First-principles data

When CuAgZn4 (space group P4/mmm, #123) is calculated with r²SCAN, the calculated band gap is 0.00 eV.

We ran r²SCAN on Pt2ZnIn (space group P4/mmm, #123) and found that its energy of formation is -0.52 eV/atom.

We ran r²SCAN on Sr2Pt4In3Ga (space group P-4m2, #115) and found that its interband ε2 (0.5 eV) is 89, its interband ε2 (0.75 eV) is 57, its interband ε2 (1 eV) is 34, its interband ε2 (1.25 eV) is 23, its interband ε2 (1.5 eV) is 19 and its interband ε2 (2 eV) is 14.

We ran r²SCAN on LaAg2 (space group Cmcm, #63) and found that its mean Bader charge (La) is 1.28 e and its mean Bader charge (Ag) is -0.64 e.

We ran v2-sregTM on ZrAg4(110) surface (space group I4/m, #87) (18.5 Å film) and found that its density of states within about 0.2 eV of the Fermi level is 0.383 states/eV per atom.

When Li_K in KV3O8 (potassium trivanadate) (space group P21/m, #11) (1 in 4) is calculated with r²SCAN, the lattice constant a is 5.038 Å, the lattice constant b is 8.351 Å, the lattice constant c is 7.595 Å, the mean distance from the doped site to its 6 nearest neighbours is 2.368 Å and the change in volume per atom is -1.403 %.

When the (-113) surface of AgBiS2 (silver bismuth disulfide) (space group C2/c, #15) is calculated with the study of adsorption in HSE06+D4 (starting from r²SCAN+rVV10's structures), the adsorption energy of O by HSE06+D4 is 1.87 eV, the adsorption energy of S by HSE06+D4 is 0.54 eV and the adsorption energy of O less that of S by HSE06+D4 is 1.32 eV.

When V_F in Ba3AlF9 (space group Pnma, #62) (site 4c at 0.36 0.25 0.65) is calculated with r²SCAN with HSE06 band edges, the unpaired electrons (charge +1) is 0.00, the unpaired electrons (charge 0) is 1 and the unpaired electrons (charge -1) is 0.00.

When NbV3Mo2Si2 (space group Pmm2, #25) is calculated with r²SCAN+SOC, the density of states within about 0.2 eV of the Fermi level is 0.615 states/eV per atom.

We ran r²SCAN + SOC on V3FePt12 (space group P4/mmm, #123) and found that its spin magnetisation is 0.45 T.

When H_i in ZnTe (zinc telluride) (space group P63mc, #186) is calculated with HSE, the transition level above valence band (+1/-1) is 1.09 eV and the transition level below conduction band (+1/-1) is 1.23 eV.

When Tl2Pb2Se3 (space group P-1, #2) is calculated with HSE12, the calculated widest gap near the Fermi level is 0.723 eV and the calculated gap between filled and empty levels is 0.723 eV.

We ran r²SCAN+rVV10 on NbIr(101) grown on Al(111) and found that its work of separation is 4.38 J/m², its shortest distance across is 2.58 Å and its contact potential is 0.340 eV.

When MgGaF5 (space group P-1, #2) is calculated with v2-sregTM, the calculated smallest direct gap is 4.936 eV.

We ran GGA-PBEsol on V_S× (site 2 of 3) in Ba2HgS3 (space group Pnma, #62) (48-atom cell, from the pure elements) and found that its defect formation energy is 1.95 eV.

When PdGaTeO6 (space group C2/c, #15) is calculated with r²SCAN, the effective density of valence states at 300 K is 7.9e+19 per cm³, the distance to the next valence band of its spin is 0.29 eV and the distance to the valence top of the other spin is 0.38 eV.

When n-type carriers in BaSrAs6 (space group Cm, #8) is calculated with HSE06 + SOC, the Seebeck coefficient at 600 K (doping 1e+18 per cm³) is 6 μV/K, the Seebeck coefficient at 600 K (doping 1e+19 per cm³) is -35 μV/K, the Seebeck coefficient at 600 K (doping 1e+20 per cm³) is -137 μV/K and the Seebeck coefficient at 600 K (doping 1e+21 per cm³) is -64 μV/K.

When a random solid solution of Ti0.375Hf0.625O2 (space group P21/c, #14) is calculated with r²SCAN, the energy of formation is -3.59 eV/atom.

We ran r²SCAN+U on CoU2O6 (space group P321, #150) and found that its sizes of spin moments (with spin-orbit coupling, Co) is 2.61 μB, its sizes of spin moments (with spin-orbit coupling, U) is 0.87 μB and its net spin moment (with spin-orbit coupling) is 1.00 μB per formula unit.

When CaLa2Zn2 (space group Cmcm, #63) is calculated with r²SCAN, the states at the Fermi level per eV per atom of its element (Ca 3d) is 0.61, the states at the Fermi level per eV per atom of its element (La 5d) is 1.51, the states at the Fermi level per eV per atom of its element (La 4f) is 0.16 and the states at the Fermi level per eV per atom of its element (Zn 3d) is 0.014.

When Nb12MoO33 (space group P1) is calculated with r²SCAN, the mean Bader basin volume (Nb) is 9.3 Å³, the mean Bader basin volume (Mo) is 10.4 Å³ and the mean Bader basin volume (O) is 15.1 Å³.

When KPaP2 (space group R-3m, #166) is calculated with r²SCAN+rVV10, the distance to the next valence band is 0.19 eV.

When Cr2B3 (space group Cmcm, #63) is calculated with HSE, the density of states within about 0.2 eV of the Fermi level is 0.321 states/eV per atom.

When Ba2Ir2ZnSn3 (space group Cm, #8) is calculated with HSE, the calculated band gap is 0.00 eV.